First-principles data

According to r2SCAN, Ti5Rh6Au (#71) has a cell volume V of 355.9 Å³, a number of atoms in the cell of 24 and a volume per atom of 14.83 Å³.

According to PBEsol, Ba3Zn2Pb2Si2 (#8) has a cell volume V (Z = 2) of 527.9 Å³.

According to PBE, HfZrCN (P-6m2) has a cell volume V (Z = 2) of 99.29 Å³.

At the PET-OMAD-S (machine-learned potential) level, Nb4Au (#69) shows a cell volume V (Z = 4) of 346.9 Å³.

At the MACE-MPA-0 (machine-learned potential) level, Rh2Cu3 (#166) shows a cell volume V (hexagonal axes) of 208.5 Å³ and a number of formula units Z of 3.

At the r2SCAN+rVV10 level, HfGeSe (#129) shows a cell volume V of 111.8 Å³ and a number of atoms in the cell of 6.

According to r2SCAN+rVV10, Sr5Cu2F12 (#139) has a cell volume V (38 atoms) of 595.1 Å³.

According to PET-OMat-S (machine-learned potential), Zr3CN (#148) has a cell volume V (hexagonal axes, 30 atoms) of 449.3 Å³.

According to r2SCAN, YPtAl3 (#11) has a cell volume V (10 atoms) of 187.5 Å³.

According to optB88-vdW, ScB3N4 (#44) has a cell volume V (Z = 2) of 167.8 Å³.

According to r2SCAN+U, KFeMo2O8 (P-3m1) has a cell volume V of 198.1 Å³, a number of formula units Z of 1 and a volume per atom of 16.51 Å³.

According to HISS, Zr4V3CrGe4 (C2/m) has a cell volume V (24 atoms) of 393.0 Å³.

According to PBE, B20 CoGe (P213) has a cell volume V (Z = 4) of 99.81 Å³ and a volume per atom of 12.48 Å³.

According to r2SCAN, Cs2TiGe3O9 (P63/m) has a cell volume V of 470.4 Å³ and a number of atoms in the cell of 30.

At the PBEsol level, AgCuIn4 (#97) shows a cell volume V (Z = 2) of 243.7 Å³.

At the r2SCAN+rVV10 level, Tl2Cu2GeSe4 (#72) shows a cell volume V (Z = 4) of 853.9 Å³.